Crystal	Functional	Remark	Inverse interface capacitance (electronic and ionic response) [m²/F]	Additional equivalent oxide thickness (EOT) including ionic relaxation [Å]
Rh (110) covered by LiTaO₃ (112̄0)	r²SCAN+rVV10	it rests on a soft mode; an idealized interface; this method failed its lab check	-0.4	-0.1